Simulation summary

r2SCAN+rVV10 shifted to the HSE06 gap predicts that SmRbGeS₄ [P2₁/m] has a refractive index at long wavelengths of 2.20, an electronic permittivity of 4.85, a refractive index at 589 nm of 2.29, a birefringence at long wavelengths of 0.093, a birefringence at 589 nm of 0.114 and a Abbe number of 18.
r2SCAN with HSE06 band edges predicts that substitutional Zr on the Sc site (Zr_Sc) in ScCuSrSe₃ [P2₁/m] (defect formation energy minimized over growth conditions) has a formation energy with Fermi level at valence band top (charge +1) of -0.41 eV, a formation energy with Fermi level at valence band top (charge 0) of 0.69 eV and a formation energy with Fermi level at valence band top (charge -1) of 2.58 eV.
DFT (r2SCAN) predicts that NASICON-type RbZr₂P₃O₁₂ has a strongest infrared line of 1001 cm-1, a strongest infrared line's intensity of 9067 km/mol, a total infrared intensity of 21531 km/mol and a highest polar longitudinal frequency of 1217 cm-1.
hybrid DFT (HSE06) predicts that RhNa₅O₅ [C2/m] has a calculated band gap of 0.00 eV.
DFT (r2SCAN) predicts that Coᵢ migration in GeO₂ [P4₂/mnm] (rutile, q = +3) (remark: At the highest saddle the closed shell isn't the lowest electronic state; If the spin changes on the way, to 4 unpaired electrons, the barrier in r2SCAN in the smaller cell could be as low as 1.75 eV; If the spin changes on the way, to 2 unpaired electrons, the barrier in r2SCAN could be as low as 1.59 eV; If the spin changes on the way, to 2 unpaired electrons, the barrier in HSE06 could be as low as 1.46 eV) has a migration barrier (along [1 -1 0]) of 3.00 eV and a upper bound on the migration barrier (in all three dimensions) of 3.09 eV.
r2SCAN + SOC predicts that Zn₄Fe₃ [P6₃/m] has a magnetic anisotropy constant of 0.13 MJ/m³, a magnetic anisotropy energy of 0.025 meV per magnetic atom, a magnetic anisotropy field of 0.33 T, a magnetic hardness parameter of 0.40, a bound on the energy product of 179 kJ/m³ and a spin magnetisation of 1.01 T.
DFT (r2SCAN) gives ZnIr₂Hf₃ [P4/mmm] an electrons per atom (filled shells, Hf 5d) of 3.1, a band centre from the Fermi level (filled shells, Hf 5d) of -3.22 eV, an electrons per atom (filled shells, Ir 5d) of 8.0, a band centre from the Fermi level (filled shells, Ir 5d) of -3.65 eV, an electrons per atom (filled shells, Zn 3d) of 9.9 and a band centre from the Fermi level (filled shells, Zn 3d) of -7.72 eV.
r2SCAN+U predicts that KNpAs₂O₈ [C2/m] has a net moment of 0.17 μB/atom.
r2SCAN with HSE06 band edges gives substitutional Mg on the Cu site (Mg_Cu) in chalcopyrite AlCuS₂ a zero phonon line (hole capture at charge -1) of 2.27 eV, a relaxation energy (hole capture at charge -1) of 0.64 eV, a mean phonon energy (hole capture at charge -1) of 35 meV, a lower bound on the Huang Rhys factor (hole capture at charge -1) of 18.1, a classical barrier to nonradiative capture (hole capture at charge -1) of 1.04 eV and an emission peak if radiative (hole capture at charge -1) of 1.63 eV.
DFT-PBEsol gives Al₅In₂P₆As [R3m] (ε_biax = +1.5% in the (112̄0) plane, all other strains zero) (remark: doubtful) a mean electron mass of 0.35 m_e.
DFT (r2SCAN) predicts that BiSO₄F [C2/m] has a mean Bader charge (Bi) of 2.27 e, a mean Bader charge (S) of 4.09 e, a mean Bader charge (O) of -1.40 e and a mean Bader charge (F) of -0.74 e.
hybrid DFT (HSE06) gives interstitial K in β-Ga2O3 [C2/m] a transition level above valence band (+1/0) of 4.18 eV and a transition level below conduction band (+1/0) of 0.03 eV.
DFT-PBEsol gives V2Cu3Ni3 [Pmmm] (+3.6% uniaxial strain along [010]) a density of states within about 0.2 eV of the Fermi level of 1.269 states/eV per atom, a spin polarisation near the Fermi level of 75.68 %, a largest spin moment on one atom of 1.587 μB, an energy relative to the unstrained cell of 3.416 meV/atom and a uniaxial stress, positive in tension of 3.121 GPa.
DFT (r2SCAN) gives RuTi₆Sb₂ [P6̄2m] a resistivity times mean free path along worst axis of 46.6 ×10⁻¹⁶ Ω m².
r2SCAN+rVV10 predicts that UBr₄F [I4/m] has a field gradient Vzz (Br) of 12.0 ×10²¹ V/m², a field gradient's asymmetry (Br) of 0.36, a quadrupole coupling size (Br) of 89.6 MHz, a highest NQR line (Br) of 45.8 MHz, a field gradient Vzz (F) of 6.34 ×10²¹ V/m² and a field gradient's asymmetry (F) of 0.00.
r2SCAN with the coupling to phonons predicts that ZnCa₄Si₇ [Fmm2] has a Sommerfeld coefficient γ in r2SCAN, with any correction for spin-orbit coupling of 19.81 mJ/(mol K²).
r2SCAN+rVV10 predicts that Pm-3m LaMg(110) on Pnma SrIn2O4(001) (remark: this method failed a lab check: work of separation) has a work of separation of 3.71 J/m².
RPA@PBEsol gives Heusler TiMnCo₂ [Fm3̄m] (remark: doubtful: it includes the strain energy of another functional's geometry) an energy of formation of -0.27 eV/atom.
DFT (r2SCAN) gives CuLaBaSi₃ [Fmmm] a bulk modulus of 74 GPa.
DFT (r2SCAN) predicts that the (170) surface of CuHf₂Si₄ [Cmcm] has a work function of 4.41 eV.
DFT (r2SCAN) gives V₂Mg₂BaO₈ [R3̄] a bulk over shear modulus of 1.56, a longitudinal sound speed of 5.74 km/s, a transverse sound speed of 3.38 km/s, a mean sound speed of 3.74 km/s, a Debye temperature of 476 K and a minimum lattice thermal conductivity of 1.3 W/(m K).
DFT (r2SCAN) gives Ir [P6₃/mmc] a superconducting temperature at other mu star (0.10) of 2.1 K and a superconducting temperature at other mu star (0.16) of 0.61 K.
HSE06 + SOC gives p-type carriers in CsBrO₃ [R3m] a Seebeck coefficient at 900 K (doping 1e+18 per cm³) of 774 μV/K, a Seebeck coefficient at 900 K (doping 1e+19 per cm³) of 576 μV/K, a Seebeck coefficient at 900 K (doping 1e+20 per cm³) of 380 μV/K and a Seebeck coefficient at 900 K (doping 1e+21 per cm³) of 197 μV/K.
hybrid DFT (HSE06) predicts that AgYSrSe₂S [Cmcm] has a calculated band gap of 2.31 eV.